{"formula": "FeRuTe4", "sg": "P2/m", "case": "T/K = 600", "xc": "r2SCAN meta-GGA", "frequency below which heat is carried (50%) [cm-1]": 72, "frequency below which heat is carried (90%) [cm-1]": 142}
{"formula": "CsB3S5", "sg": "P1", "xc": "r2SCAN meta-GGA", "volume [Å³ per atom]": 23.8}